{"compound": "potassium tantalum oxide (KTaO3)", "space_group": "No. 221", "method": "BLYP", "cell volume (5 atoms) [Å³]": 67.17}
{"compound": "rock salt BaS", "space_group": "No. 225", "method": "r2SCAN", "unit-cell volume [Å³]": 265.1, "number of formula units Z": 4}